{"formula": "Fe", "sg": "Cmcm", "xc": "DFT (r2SCAN)", "density of states at the Fermi level [per eV per atom]": 0.75}
{"formula": "SnYOSe2", "sg": "P4/nmm", "xc": "r2SCAN+rVV10", "density of states at the Fermi level [per eV per atom]": 0.12}
{"formula": "Ba4Se2BrCl", "sg": "P2/m", "xc": "r2SCAN+rVV10", "density of states at the Fermi level [per eV per atom]": 0.43}
{"formula": "Zn2Na4GeSi", "sg": "Amm2", "xc": "DFT (r2SCAN)", "density of states at the Fermi level [per eV per atom]": 0.058}
{"formula": "Ti12Zn3Ga", "sg": "P4/mmm", "xc": "DFT (r2SCAN)", "density of states at the Fermi level [per eV per atom]": 0.87}
{"formula": "Rh6LaP4", "sg": "P-6m2", "xc": "DFT (r2SCAN)", "density of states at the Fermi level [per eV per atom]": 0.45}
{"formula": "Al8Hf3Sc", "sg": "R3m", "xc": "DFT (r2SCAN)", "density of states at the Fermi level [per eV per atom]": 0.37}
{"formula": "SrPtSn2Ge", "sg": "I4mm", "xc": "DFT (r2SCAN)", "density of states at the Fermi level [per eV per atom]": 0.26}
{"formula": "SnAl2AgBa", "sg": "I4mm", "xc": "DFT (r2SCAN)", "density of states at the Fermi level [per eV per atom]": 0.29}
{"formula": "BiIn2Ti5", "sg": "I4/mmm", "xc": "DFT (r2SCAN)", "density of states at the Fermi level [per eV per atom]": 0.64}
{"formula": "AlHf6N", "sg": "R-3", "xc": "DFT (r2SCAN)", "density of states at the Fermi level [per eV per atom]": 0.76}
{"formula": "Sn2CeBaS6", "sg": "Pmc21", "xc": "DFT (r2SCAN)", "density of states at the Fermi level [per eV per atom]": 0.12}
{"formula": "Ni2La2Ge3", "sg": "Cmcm", "xc": "DFT (r2SCAN)", "density of states at the Fermi level [per eV per atom]": 0.42}
{"formula": "MnNbTi", "sg": "Imma", "xc": "DFT (r2SCAN)", "density of states at the Fermi level [per eV per atom]": 0.61}
{"formula": "Al2Zn5Ag4", "sg": "P2/m", "xc": "DFT (r2SCAN)", "density of states at the Fermi level [per eV per atom]": 0.25}
{"formula": "ZnPtPdBa", "sg": "R3m", "xc": "DFT (r2SCAN)", "density of states at the Fermi level [per eV per atom]": 0.39}
{"formula": "Ga2AuMg", "sg": "Cmcm", "xc": "DFT (r2SCAN)", "density of states at the Fermi level [per eV per atom]": 0.28}
{"formula": "ScFe2BP", "sg": "I4mm", "xc": "DFT (r2SCAN)", "density of states at the Fermi level [per eV per atom]": 0.41}
{"formula": "GaMn2Se4", "sg": "Fd-3m", "xc": "DFT (r2SCAN)", "density of states at the Fermi level [per eV per atom]": 0.29}
{"formula": "Mn8Nb3Si", "sg": "P3m1", "xc": "DFT (r2SCAN)", "density of states at the Fermi level [per eV per atom]": 0.75}
{"formula": "Ni16Sc6Si7", "sg": "Fm-3m", "xc": "DFT (r2SCAN)", "density of states at the Fermi level [per eV per atom]": 0.66}
{"formula": "In6Pd3Sr2", "sg": "P-62m", "xc": "DFT (r2SCAN)", "density of states at the Fermi level [per eV per atom]": 0.41}
{"formula": "Zr2NbMoC4", "sg": "R3m", "xc": "DFT (r2SCAN)", "density of states at the Fermi level [per eV per atom]": 0.28}
{"formula": "GaLa2Te", "sg": "P4/mmm", "xc": "r2SCAN+rVV10", "density of states at the Fermi level [per eV per atom]": 0.75}
{"formula": "As5Se8", "sg": "F-43m", "xc": "r2SCAN+rVV10", "density of states at the Fermi level [per eV per atom]": 0.28}
{"formula": "Au3Cu2Ti", "sg": "P4/mmm", "xc": "DFT (r2SCAN)", "density of states at the Fermi level [per eV per atom]": 0.46}
{"formula": "Sn9Eu5Li6", "sg": "Cmcm", "xc": "DFT (r2SCAN)", "density of states at the Fermi level [per eV per atom]": 0.34}
{"formula": "CdAuSr", "sg": "Pnma", "xc": "DFT (r2SCAN)", "density of states at the Fermi level [per eV per atom]": 0.51}
{"formula": "Sc2MnNi9", "sg": "P4/mmm", "xc": "DFT (r2SCAN)", "density of states at the Fermi level [per eV per atom]": 0.58}
{"formula": "AgZnAl14", "sg": "Amm2", "xc": "DFT (r2SCAN)", "density of states at the Fermi level [per eV per atom]": 0.36}
{"formula": "HfLa6O12", "sg": "R-3", "xc": "DFT (r2SCAN)", "density of states at the Fermi level [per eV per atom]": 0.47}
{"formula": "Au2Ag3Sr", "sg": "P6/mmm", "xc": "DFT (r2SCAN)", "density of states at the Fermi level [per eV per atom]": 0.34}